Simulation summary

compound, symmetry, theory, unit-cell volume (hexagonal axes) [Å³], number of formula units Z, volume per atom [Å³]
Ge2ZrTiO6, "R3m, rhombohedral", SevenNet-0 (machine-learned potential), 415.0, 3, 13.83